1. CrFeRh2 in Pmmm: r2SCAN meta-GGA Cr 3d PDOS per atom integrated over occupied states 4.9, barycentre of the filled part of the Cr 3d band referenced to the Fermi energy -2.20 eV, Fe 3d PDOS per atom integrated over occupied states 6.4, barycentre of the filled part of the Fe 3d band referenced to the Fermi energy -3.75 eV, Rh 4d PDOS per atom integrated over occupied states 8.3, barycentre of the filled part of the Rh 4d band referenced to the Fermi energy -2.98 eV
2. CeFeSi-type TiGdGe: r2SCAN meta-GGA Ge 4s PDOS per atom integrated over occupied states 1.4, barycentre of the filled part of the Ge 4s band referenced to the Fermi energy -8.45 eV, Ge 4p PDOS per atom integrated over occupied states 3.2, barycentre of the filled part of the Ge 4p band referenced to the Fermi energy -2.23 eV
3. CaRh2GeSi in I4mm: r2SCAN meta-GGA Si 3p PDOS per atom integrated over occupied states 2.9, barycentre of the filled part of the Si 3p band referenced to the Fermi energy -3.85 eV
4. gadolinium pyrosilicate in P21/c: r2SCAN meta-GGA O 2p PDOS per atom integrated over occupied states 5.0, mean energy of the filled oxygen 2p states measured from the valence band edge -2.50 eV
5. Ni2SrGeP in I4mm: r2SCAN meta-GGA Ni 3d PDOS per atom integrated over occupied states 8.9, barycentre of the filled part of the Ni 3d band referenced to the Fermi energy -2.23 eV, Ge 4s PDOS per atom integrated over occupied states 1.6, barycentre of the filled part of the Ge 4s band referenced to the Fermi energy -9.04 eV, Ge 4p PDOS per atom integrated over occupied states 3.3, barycentre of the filled part of the Ge 4p band referenced to the Fermi energy -3.22 eV
6. La3Fe7Al2 in R-3m: r2SCAN meta-GGA La 5d PDOS per atom integrated over occupied states 2.7, barycentre of the filled part of the La 5d band referenced to the Fermi energy -2.09 eV, La 4f PDOS per atom integrated over occupied states 0.2, barycentre of the filled part of the La 4f band referenced to the Fermi energy -1.42 eV, Fe 3d PDOS per atom integrated over occupied states 6.7, barycentre of the filled part of the Fe 3d band referenced to the Fermi energy -2.46 eV
7. Mg5SrBa6 in Immm: r2SCAN meta-GGA Ba 5p PDOS per atom integrated over occupied states 6.0, barycentre of the filled part of the Ba 5p band referenced to the Fermi energy -14.36 eV
8. Sc4IrCu3 in P4/mmm: r2SCAN meta-GGA Sc 3d PDOS per atom integrated over occupied states 1.9, barycentre of the filled part of the Sc 3d band referenced to the Fermi energy -2.20 eV, Ir 5d PDOS per atom integrated over occupied states 8.1, barycentre of the filled part of the Ir 5d band referenced to the Fermi energy -3.04 eV, Cu 3d PDOS per atom integrated over occupied states 9.7, barycentre of the filled part of the Cu 3d band referenced to the Fermi energy -3.34 eV
9. Re2La10Br15 in P-1: r2SCAN+rVV10 Br 4p PDOS per atom integrated over occupied states 5.3, mean energy of the filled bromine 4p states measured from the valence band edge -5.07 eV
10. AuPdSr2N in P4/mmm: r2SCAN meta-GGA Pd 4d PDOS per atom integrated over occupied states 9.0, barycentre of the filled part of the Pd 4d band referenced to the Fermi energy -3.31 eV, Au 5d PDOS per atom integrated over occupied states 9.9, barycentre of the filled part of the Au 5d band referenced to the Fermi energy -4.69 eV, N 2p PDOS per atom integrated over occupied states 4.5, barycentre of the filled part of the N 2p band referenced to the Fermi energy -3.30 eV
11. In5BrCl4 in I4/m: r2SCAN+rVV10 In 5s PDOS per atom integrated over occupied states 1.9, mean energy of the filled indium 5s states measured from the valence band edge -3.21 eV, In 5p PDOS per atom integrated over occupied states 0.8, Br 4p PDOS per atom integrated over occupied states 5.3, mean energy of the filled bromine 4p states measured from the valence band edge -3.37 eV, Cl 3p PDOS per atom integrated over occupied states 5.4
12. lead metavanadate in Pnma: r2SCAN meta-GGA O 2p PDOS per atom integrated over occupied states 4.8, mean energy of the filled oxygen 2p states measured from the valence band edge -2.61 eV
13. SrMo6Se8 in R-3: r2SCAN meta-GGA Mo 4d PDOS per atom integrated over occupied states 5.2, barycentre of the filled part of the Mo 4d band referenced to the Fermi energy -2.48 eV, Se 4p PDOS per atom integrated over occupied states 4.5, barycentre of the filled part of the Se 4p band referenced to the Fermi energy -3.36 eV
14. GaAgSr2F8 in C2/m: r2SCAN meta-GGA F 2p PDOS per atom integrated over occupied states 5.7, mean energy of the filled fluorine 2p states measured from the valence band edge -3.76 eV
15. Fe2MgBiO6 in R3: r2SCAN+U Bi 6s PDOS per atom integrated over occupied states 1.5, barycentre of the filled part of the Bi 6s band referenced to the Fermi energy -8.98 eV, Bi 6p PDOS per atom integrated over occupied states 1.2, barycentre of the filled part of the Bi 6p band referenced to the Fermi energy -4.85 eV, Fe 3d PDOS per atom integrated over occupied states 5.7, barycentre of the filled part of the Fe 3d band referenced to the Fermi energy -6.30 eV
16. Pd6LiSi4 in P-6m2: r2SCAN meta-GGA Pd 4d PDOS per atom integrated over occupied states 9.3, barycentre of the filled part of the Pd 4d band referenced to the Fermi energy -4.23 eV, Si 3p PDOS per atom integrated over occupied states 2.8, barycentre of the filled part of the Si 3p band referenced to the Fermi energy -4.29 eV
17. Al3PtY2 in P63/mmc: r2SCAN meta-GGA Y 4d PDOS per atom integrated over occupied states 2.1, barycentre of the filled part of the Y 4d band referenced to the Fermi energy -2.26 eV, Pt 5d PDOS per atom integrated over occupied states 9.0, barycentre of the filled part of the Pt 5d band referenced to the Fermi energy -3.94 eV, Al 3p PDOS per atom integrated over occupied states 2.3, barycentre of the filled part of the Al 3p band referenced to the Fermi energy -3.23 eV
18. Li2FeAsO7C in P21/m: r2SCAN+U As 4p PDOS per atom integrated over occupied states 1.2, mean energy of the filled arsenic 4p states measured from the valence band edge -5.24 eV, O 2p PDOS per atom integrated over occupied states 5.0, mean energy of the filled oxygen 2p states measured from the valence band edge -3.08 eV
19. C10H17AuCuN6O in P-1: r2SCAN+rVV10 Cu 3d PDOS per atom integrated over occupied states 9.3, mean energy of the filled copper 3d states measured from the valence band edge -2.13 eV, Au 5d PDOS per atom integrated over occupied states 9.1, mean energy of the filled gold 5d states measured from the valence band edge -6.93 eV, C 2p PDOS per atom integrated over occupied states 2.9, mean energy of the filled carbon 2p states measured from the valence band edge -5.56 eV
20. ZnRh9Ta2 in P4/mmm: r2SCAN meta-GGA Ta 5d PDOS per atom integrated over occupied states 3.7, barycentre of the filled part of the Ta 5d band referenced to the Fermi energy -3.28 eV, Rh 4d PDOS per atom integrated over occupied states 8.2, barycentre of the filled part of the Rh 4d band referenced to the Fermi energy -2.85 eV, Zn 3d PDOS per atom integrated over occupied states 10, barycentre of the filled part of the Zn 3d band referenced to the Fermi energy -7.00 eV
21. Pt5Pd2Rh in Fmmm: r2SCAN meta-GGA Rh 4d PDOS per atom integrated over occupied states 8.1, barycentre of the filled part of the Rh 4d band referenced to the Fermi energy -2.73 eV, Pd 4d PDOS per atom integrated over occupied states 9.2, barycentre of the filled part of the Pd 4d band referenced to the Fermi energy -2.89 eV, Pt 5d PDOS per atom integrated over occupied states 8.9, barycentre of the filled part of the Pt 5d band referenced to the Fermi energy -3.38 eV
22. In2PdSc in I4/mmm: r2SCAN meta-GGA Sc 3d PDOS per atom integrated over occupied states 1.9, barycentre of the filled part of the Sc 3d band referenced to the Fermi energy -1.93 eV, Pd 4d PDOS per atom integrated over occupied states 9.3, barycentre of the filled part of the Pd 4d band referenced to the Fermi energy -3.30 eV, In 5s PDOS per atom integrated over occupied states 1.1, barycentre of the filled part of the In 5s band referenced to the Fermi energy -5.68 eV
23. La8CoRh3 in R-3m: r2SCAN meta-GGA Rh 4d PDOS per atom integrated over occupied states 8.3, barycentre of the filled part of the Rh 4d band referenced to the Fermi energy -2.82 eV
24. Tm6FeSb2 in P-62m: r2SCAN+rVV10 Tm 5d PDOS per atom integrated over occupied states 2.1, barycentre of the filled part of the Tm 5d band referenced to the Fermi energy -1.79 eV, Fe 3d PDOS per atom integrated over occupied states 6.7, barycentre of the filled part of the Fe 3d band referenced to the Fermi energy -2.44 eV, Sb 5s PDOS per atom integrated over occupied states 1.5, barycentre of the filled part of the Sb 5s band referenced to the Fermi energy -9.94 eV
25. Au2Ag3La4 in P-3m1: r2SCAN meta-GGA Au 5d PDOS per atom integrated over occupied states 9.5, barycentre of the filled part of the Au 5d band referenced to the Fermi energy -5.09 eV
26. Sr2LiIO6 in C2/m: r2SCAN meta-GGA I 5p PDOS per atom integrated over occupied states 1.4, mean energy of the filled iodine 5p states measured from the valence band edge -5.83 eV, O 2p PDOS per atom integrated over occupied states 5.1, mean energy of the filled oxygen 2p states measured from the valence band edge -2.07 eV
27. Cs4CuAuAs2 in C2/m: r2SCAN+rVV10 Cs 5p PDOS per atom integrated over occupied states 5.9, mean energy of the filled cesium 5p states measured from the valence band edge -10.00 eV, Cu 3d PDOS per atom integrated over occupied states 9.8, mean energy of the filled copper 3d states measured from the valence band edge -2.08 eV, Au 5d PDOS per atom integrated over occupied states 9.7, mean energy of the filled gold 5d states measured from the valence band edge -4.00 eV
28. Pu3ZnRb2O12 in P-1: r2SCAN+U Rb 4p PDOS per atom integrated over occupied states 6.0, mean energy of the filled rubidium 4p states measured from the valence band edge -9.82 eV, Zn 3d PDOS per atom integrated over occupied states 9.9, mean energy of the filled zinc 3d states measured from the valence band edge -4.95 eV, Pu 6d PDOS per atom integrated over occupied states 1.6, mean energy of the filled plutonium 6d states measured from the valence band edge -3.71 eV
29. C6H5NO2S3 in P21/c: r2SCAN+rVV10 C 2p PDOS per atom integrated over occupied states 2.5, mean energy of the filled carbon 2p states measured from the valence band edge -6.00 eV, H 1s PDOS per atom integrated over occupied states 0.7, mean energy of the filled hydrogen 1s states measured from the valence band edge -5.57 eV, O 2p PDOS per atom integrated over occupied states 4.6, mean energy of the filled oxygen 2p states measured from the valence band edge -4.48 eV
30. NaEu3S4O16 in Pm: r2SCAN meta-GGA O 2p PDOS per atom integrated over occupied states 4.8, barycentre of the filled part of the O 2p band referenced to the Fermi energy -5.58 eV
31. InSc6S3 in P21/m: r2SCAN meta-GGA Sc 3d PDOS per atom integrated over occupied states 2.0, barycentre of the filled part of the Sc 3d band referenced to the Fermi energy -2.02 eV, In 5s PDOS per atom integrated over occupied states 1.3, barycentre of the filled part of the In 5s band referenced to the Fermi energy -5.54 eV, In 5p PDOS per atom integrated over occupied states 2.7, barycentre of the filled part of the In 5p band referenced to the Fermi energy -1.70 eV
32. TlK3Br6 in P21/c: r2SCAN+rVV10 K 3p PDOS per atom integrated over occupied states 6.0, mean energy of the filled potassium 3p states measured from the valence band edge -11.65 eV, Tl 6s PDOS per atom integrated over occupied states 1.1, mean energy of the filled thallium 6s states measured from the valence band edge -5.21 eV, Tl 6p PDOS per atom integrated over occupied states 1.4, Br 4p PDOS per atom integrated over occupied states 5.5